First-principles data

Crystal & Space group & Functional & Remark & Total magnetic moment [μB per formula unit] \\
\hline
barium americium titanium oxide (Ba₂AmTiO₆) & Fm3̄m, #225 & r2SCAN meta-GGA & - & 0.00 \\
strontium cobalt oxide (Sr₄Co₂O₇) & C2/m, #12 & r²SCAN+U & - & 0.00 \\
barium ruthenium antimonide (BaRu₂Sb₂) & I4/mmm, #139 & r2SCAN meta-GGA & - & 0.00 \\
MgSeO3 & Pnma & r²SCAN+rVV10 & - & 0.00 \\
Sr2GaIrO6 & C2/m & r2SCAN meta-GGA & the magnetic order is undecided & 2.0 \\
As11 I1 Mo1 Sb12 Te35 & Pm, #6 & r²SCAN+rVV10 & the magnetic order is undecided & 2.83 \\
B2 ScMg & - & GGA-PBE & - & 0.00 \\
Th-Zn compound Th₂Zn & I4/mcm, #140 & r2SCAN meta-GGA & - & 0.00 \\